Computed values

1. La2AlSi2 in Cmcm: r2SCAN cell volume 487.4 Å³, number of formula units Z 4, volume per atom 24.37 Å³
2. CoNi3Cu8 in Pm-3m: SevenNet-l3i5 (machine-learned potential) cell volume V (12 atoms) 163.3 Å³
3. TaWSn2S8 in Pmm2: PBE+D3(BJ) unit cell volume 249.4 Å³, number of formula units Z 1, volume per atom 20.78 Å³
4. Ti2TaVC4 in P63/mmc: r2SCAN volume of the unit cell 161.0 Å³, number of formula units Z 2
5. elpasolite cesium sodium scandium chloride: HSE06 cell volume V 1190 Å³, number of formula units Z 4, volume per atom 29.76 Å³
6. BaSrTaNbO6 in F-43m: SevenNet-l3i5 (machine-learned potential) unit cell volume 558.1 Å³, number of atoms in the cell 40, volume per atom 13.95 Å³
7. HfOsSi in P-62m: PBEsol unit cell volume (Z = 3) 138.6 Å³
8. CuVF4 in P21/c: r²SCAN+U conventional cell volume (Z = 2) 165.7 Å³